Computed values

HfZr3O8 (P-1); r2SCAN; mean atomic volume: 12 Å³ per atom
C$_{11}$H$_{16}$Cl$_3$N$_3$OV (#4); r2SCAN+rVV10 shifted to the HSE06 gap; n (E ∥ b, λ = 589 nm): 1.67; n(589 nm, E ⊥ ab): 1.72; refractive index at 589 nm for light polarized along a: 1.77